Compound, Space group, Method, Mean Bader charge on magnesium atoms [e], Mean Bader charge on palladium atoms [e], Mean Bader charge on antimony atoms [e]
MgPd4Sb, C2/m, r²SCAN, 1.62, -0.49, 0.35